Calculated properties

| Formula | Symmetry | Case | Functional | Result |
|---|---|---|---|---|
| Pt2Cu2Au | Cmmm, no. 65 | - | r²SCAN | Pt 5d electron count per atom (filled states) 9.0; Pt 5d-band center vs. EF (occupied states) -3.03 eV; Cu 3d electron count per atom (filled states) 9.8; Cu 3d-band center vs. EF (occupied states) -2.45 eV; Au 5d electron count per atom (filled states) 9.7; Au 5d-band center vs. EF (occupied states) -4.85 eV |
| CaMnGe | P4/nmm | - | r²SCAN | shear modulus of elasticity 44 GPa; modulus of elasticity 105 GPa |
| Pd3CuAs | P21/m | - | r²SCAN | enthalpy of formation -0.24 eV per atom |
| TiMnCoSn | F-43m | +3% biaxial strain in the (001) plane | GGA-PBEsol | minimum optical phonon frequency ω_min at the Γ point (imaginary modes negative) 193.0 cm-1 |